Simulation summary

- CuAgZn2 (Fm-3m): PET-OMAD-S (machine-learned potential) conventional cell volume (Z = 4) 220.5 Å³
- Cd2TeS (P3m1): r²SCAN+rVV10 conventional cell volume 118.4 Å³, number of formula units Z 1, volume per atom 29.59 Å³
- CoCu3Al2 (P4mm): MACE-MPA-0 (machine-learned potential) conventional cell volume 73.56 Å³, number of formula units Z 1
- α-oxovanadium(IV) sulfate (P4/n): r²SCAN+U+rVV10 conventional cell volume 153.7 Å³, number of atoms in the cell 14
- Y6Co2B (Immm): DFT-PBEsol conventional cell volume (36 atoms) 791.6 Å³
- Ca7Mg6Si14 (P6/mmm): DFT-r2SCAN conventional cell volume 607.0 Å³, number of formula units Z 1, volume per atom 22.48 Å³
- Hg5Se2Te3 (Imm2): DFT-PBEsol conventional cell volume 643.7 Å³, number of formula units Z 2, volume per atom 32.18 Å³
- KMg4P3 (P4/mmm): AM05 conventional cell volume (8 atoms) 191.9 Å³